Simulation summary

HfSnO₃ [R3̄] was studied in AMSET without the carriers' screening of phonons (r2SCAN's bands fitted to HSE06's, with spin-orbit coupling), where its fraction of hole scattering due to polar phonons in the pure crystal at 900 K equals 97 %, its ratio of the maximum p-type power factor along the best axis to the worst-axis power factor at the same carrier concentration (AMSET, 900 K) equals 1.9, its p-type PF_max (AMSET, best axis, 900 K) equals 2.8 μW/(cm K²), its AMSET-predicted p-type electrical conductivity at a carrier density of 10¹⁹ cm⁻³ and T = 900 K equals 11 S/cm and its hole drift mobility μ computed using AMSET at a carrier density of 10¹⁹ cm⁻³ and 900 K equals 7 cm² V⁻¹ s⁻¹.
Na₂ZnSiTe₄ [I4̄2m] was studied in AMSET without the carriers' screening of phonons (r2SCAN's bands fitted to HSE06's, with spin-orbit coupling), where its fraction of hole scattering due to polar phonons in the pure crystal at 900 K equals 97 %, its ratio of the maximum p-type power factor along the best axis to the worst-axis power factor at the same carrier concentration (AMSET, 900 K) equals 1.2, its p-type PF_max (AMSET, best axis, 900 K) equals 11.1 μW/(cm K²), its AMSET-predicted p-type electrical conductivity at a carrier density of 10¹⁹ cm⁻³ and T = 900 K equals 8 S/cm and its hole drift mobility μ computed using AMSET at a carrier density of 10¹⁹ cm⁻³ and 900 K equals 5 cm² V⁻¹ s⁻¹.